DFT results

triclinic C7H3Cl2NO (P-1); HSE06; calculated bandgap 4.0 eV
orthorhombic EuPdIn2 (Cmcm); PBEsol; EPC constant λ for minority-spin electrons 0.29; electron–phonon transport coupling constant λtr for minority-spin carriers 0.29
tetragonal La4Sb2Te (I4/mmm); revTPSS; ρ 6.58 g/cc; DOS(EF) 0.53 per eV per atom
trigonal BaTaSbO6 (P-31c); r²SCAN; Vzz at the O nucleus 6.14 ×10²¹ V/m²; η of the EFG at O 0.23; magnitude of e²qQ/h at the O site 3.80 MHz; frequency of the uppermost O NQR line 1.13 MHz